Computed values

rhombohedral K₂Ag₃BH₄ in R3, rhombohedral was studied in r2SCAN+rVV10, where its unit cell volume (hexagonal axes, Z = 3) equals 567.3 Å³ and its volume per atom equals 18.91 Å³.

Within DFT (PBEsol), tetragonal FeCo₂Ni in P4/mmm, tetragonal is found to have a unit cell volume of 42.32 Å³, a number of formula units Z of 1 and a volume per atom of 10.58 Å³.

Within r2SCAN meta-GGA, hexagonal LaPtP in P-6m2, hexagonal is found to have a volume of the unit cell (3 atoms) of 63.60 Å³ and a volume per atom of 21.20 Å³.

Ga5Ge2 in Pbca was studied in r2SCAN meta-GGA, where its conventional cell volume equals 1329 Å³ and its number of formula units Z equals 8.

Within PET-OMAD-S (machine-learned potential), tetragonal Y₅PdIn₄ in P4/mmm, tetragonal is found to have a volume of the conventional unit cell (10 atoms) of 245.0 Å³ and a volume per atom of 24.50 Å³.

Within SCAN, rocksalt NaCl in Fm-3m, cubic is found to have a conventional cell volume (8 atoms) of 171.6 Å³ and a volume per atom of 21.45 Å³.

Within DFT (PBEsol), monoclinic In₂GaAlAs₄ in Cm, monoclinic is found to have a unit cell volume (16 atoms) of 407.2 Å³ and a volume per atom of 25.45 Å³.

Within SevenNet-0 (machine-learned potential), tetragonal MgHfO₃ in P4mm, tetragonal is found to have a volume of the conventional unit cell (Z = 1) of 69.96 Å³.

Within PET-OMat-S (machine-learned potential), monoclinic HfNbV₂C₄ in P2/m, monoclinic is found to have a volume of the unit cell (8 atoms) of 83.75 Å³.

orthorhombic Na₂CrSe₂ in Ibam, orthorhombic was studied in r2SCAN+rVV10, where its conventional cell volume (Z = 4) equals 472.8 Å³.

trigonal ZrSi₃C₂Ge₂ in P3m1, trigonal was studied in rVV10, where its unit cell volume (Z = 1) equals 125.4 Å³.

Within r2SCAN+rVV10, orthorhombic NaNb₂O₄Br₃ in Cmm2, orthorhombic is found to have a volume of the conventional unit cell of 385.4 Å³ and a number of atoms in the cell of 20.

Within mBEEF, rhombohedral CdGeCl₆ in R-3, rhombohedral is found to have a unit cell volume (hexagonal axes) of 587.8 Å³ and a number of atoms in the cell of 24.

tetragonal Zr₃Se₂ in I4/mmm, tetragonal was studied in BEEF-vdW, where its conventional cell volume (10 atoms) equals 227.4 Å³.

Within DFT (PBEsol), Cd3ZnS4 in C2/m is found to have a cell volume of 301.2 Å³ and a number of formula units Z of 2.

Within SevenNet-0 (machine-learned potential), ZrNF in P4/nmm is found to have a volume of the unit cell (6 atoms) of 75.33 Å³.

Within r2SCAN meta-GGA, cubic LaMgAuZn in F-43m, cubic is found to have a cell volume of 359.5 Å³ and a number of formula units Z of 4.

Within HSE12, tetragonal Y₂PdMn₃Ga₄ in P-4m2, tetragonal is found to have a conventional cell volume of 194.6 Å³, a number of atoms in the cell of 10 and a volume per atom of 19.46 Å³.

cubic PtAuCu₆ in Fm-3m, cubic was studied in DFT (PBEsol), where its volume of the unit cell (Z = 4) equals 401.8 Å³ and its volume per atom equals 12.56 Å³.

Within vdW-DF3-opt2, Hf2Ta3Se2 in I4/mmm is found to have a unit cell volume of 272.0 Å³ and a number of atoms in the cell of 14.

monoclinic WMo₂VTeO₇ in Cm, monoclinic was studied in PBE+D3(BJ), where its cell volume V equals 315.7 Å³ and its number of formula units Z equals 2.

Within PBEsol+D3, monoclinic Ga₂PAs in Cm, monoclinic is found to have a volume of the unit cell of 514.5 Å³, a number of formula units Z of 6 and a volume per atom of 21.44 Å³.

rhombohedral Ta₃V₃Si₂ in R32, rhombohedral was studied in MS1, where its volume of the conventional unit cell (hexagonal axes) equals 352.8 Å³ and its number of formula units Z equals 3.

orthorhombic GaAlAsSb in Pmm2, orthorhombic was studied in MACE-MPA-0 (machine-learned potential), where its unit cell volume equals 106.2 Å³ and its number of formula units Z equals 1.

rhombohedral AgCoCrS₃ in R3m, rhombohedral was studied in r2SCAN meta-GGA, where its unit cell volume (hexagonal axes, Z = 3) equals 344.3 Å³ and its volume per atom equals 19.13 Å³.

tetragonal KBr₂ in I4/mmm, tetragonal was studied in r2SCAN+rVV10, where its volume of the conventional unit cell (6 atoms) equals 208.4 Å³.

Within OFR2, cubic Nb₆GeSb in Pm-3, cubic is found to have a volume of the unit cell of 139.6 Å³ and a number of formula units Z of 1.

Within r2SCAN+rVV10, monoclinic Rb₃CeSc₂S₆ in C2/m, monoclinic is found to have a unit cell volume of 620.9 Å³ and a number of atoms in the cell of 24.

orthorhombic CaZn₃ in Cmcm, orthorhombic was studied in r2SCAN meta-GGA, where its unit cell volume equals 622.7 Å³ and its number of atoms in the cell equals 32.

Within rSCAN, tetragonal CaC₂ is found to have a cell volume V (6 atoms) of 95.29 Å³ and a volume per atom of 15.88 Å³.

tetragonal CsCoTaTe₄ in I-4, tetragonal was studied in r2SCAN meta-GGA, where its unit cell volume equals 536.5 Å³ and its number of atoms in the cell equals 14.

orthorhombic TaMo₃ in Immm, orthorhombic was studied in r2SCAN meta-GGA, where its unit cell volume (Z = 2) equals 129.6 Å³ and its volume per atom equals 16.20 Å³.